Computed values

[r²SCANh] Mg4HgS5 [R3m]: conventional cell volume (hexagonal axes) = 697.2 Å³, number of atoms in the cell = 30, volume per atom = 23.24 Å³
[PBEsol] In2Pd [I4/mcm]: unit cell volume = 240.2 Å³, number of atoms in the cell = 12